DFT results

orthorhombic B3 In1 N4 (space group Pmm2, #25) was studied in PBE+D3(BJ), where its unit cell volume equals 89.40 Å³, its number of formula units Z equals 1 and its volume per atom equals 11.17 Å³.

Heusler Ni2NbGa (space group Fm-3m, #225) was studied in OFR2, where its volume of the conventional unit cell equals 207.7 Å³ and its number of formula units Z equals 4.

Within PET-OMAD-S (machine-learned potential), pyrite-type NiAs2 (space group Pa-3) is found to have a unit cell volume of 187.1 Å³, a number of atoms in the cell of 12 and a volume per atom of 15.59 Å³.

Within PET-OMat-S (machine-learned potential), rock-salt sodium bromide (space group Fm-3m, #225) is found to have a cell volume (8 atoms) of 220.0 Å³.

Within r²SCAN+rVV10, tetragonal Cu1 Nb6 Ni1 (space group I4/mmm, #139) is found to have a unit cell volume of 258.7 Å³, a number of atoms in the cell of 16 and a volume per atom of 16.17 Å³.

triclinic Cu1 P1 S4 (space group P-1, #2) was studied in r²SCAN+D3(BJ), where its volume of the unit cell (Z = 2) equals 287.2 Å³.

Ruddlesden-Popper Ba2SnO4 (space group I4/mmm) was studied in PET-OMAD-S (machine-learned potential), where its unit cell volume (14 atoms) equals 227.9 Å³.

orthorhombic Hf1 N2 Zr1 (space group Pmmn, #59) was studied in PET-OMat-S (machine-learned potential), where its cell volume V equals 95.50 Å³ and its number of formula units Z equals 2.

Within r2SCAN, tetragonal C1 Cr2 La1 Si2 (space group P4/mmm, #123) is found to have a unit cell volume of 89.94 Å³ and a number of atoms in the cell of 6.

Within PBE, L1₂-ordered AgPt3 is found to have a unit cell volume of 63.88 Å³ and a number of formula units Z of 1.

Within PBEsol, hexagonal In2 Mg6 Pt1 (space group P-62m, #189) is found to have a conventional cell volume of 188.5 Å³, a number of atoms in the cell of 9 and a volume per atom of 20.94 Å³.

NaLi2ScP2 (space group P-3m1) was studied in PET-OMat-S+D3(BJ) (machine-learned potential), where its unit cell volume equals 92.36 Å³ and its number of formula units Z equals 1.

Within r2SCAN, hexagonal Ag1 Bi1 Ca1 (space group P63mc, #186) is found to have a conventional cell volume of 159.5 Å³ and a number of formula units Z of 2.

Within PBEsol, monoclinic Ag2 Pd1 (space group C2/m, #12) is found to have a volume of the conventional unit cell of 189.9 Å³, a number of formula units Z of 4 and a volume per atom of 15.82 Å³.

hexagonal lanthanum monoiodide (LaI) (space group P63/mmc, #194) was studied in r2SCAN, where its volume of the conventional unit cell equals 133.8 Å³, its number of formula units Z equals 2 and its volume per atom equals 33.45 Å³.

orthorhombic Cd3 S2 Se2 Sn1 (space group Cmmm, #65) was studied in PBEsol, where its conventional cell volume (16 atoms) equals 351.1 Å³.

C15 TaV2 was studied in LDA, where its unit cell volume (24 atoms) equals 341.7 Å³.

triclinic F6 H1 Sn1 Tl1 (space group P1, #1) was studied in SevenNet-0 (machine-learned potential), where its volume of the conventional unit cell equals 157.9 Å³ and its number of atoms in the cell equals 9.

Within HSE06, Sc2S (space group P63mc) is found to have a unit-cell volume of 123.1 Å³ and a number of formula units Z of 2.

triclinic potassium tribromide (KBr3) (space group P-1, #2) was studied in LDA, where its unit cell volume equals 265.9 Å³ and its number of atoms in the cell equals 8.

triclinic C18H22P2O4 (space group P-1, #2) was studied in HSE06+D3, where its conventional cell volume (46 atoms) equals 461.8 Å³.

orthorhombic Cu6 Sn5 Yb3 (space group Immm, #71) was studied in r2SCAN, where its cell volume (28 atoms) equals 541.5 Å³ and its volume per atom equals 19.34 Å³.

Within r²SCAN+D3(BJ)-ATM+SOC, NaLuPo2 (space group R-3m) is found to have a volume of the unit cell (hexagonal axes) of 388.5 Å³ and a number of formula units Z of 3.

tetragonal Co2 F8 K1 Lu1 (space group I422, #97) was studied in PBE+U, where its cell volume (Z = 2) equals 340.3 Å³.